First-principles data

MnNi7 (Fm-3m), (111) surface by BEEF-vdW, on RPBE's structures -> adsorption energy ΔE_H calculated with the BEEF-vdW functional -0.39 eV, adsorption energy ΔE_S calculated with the BEEF-vdW functional -1.65 eV, BEEF-vdW adsorption energy difference (H minus S) 1.26 eV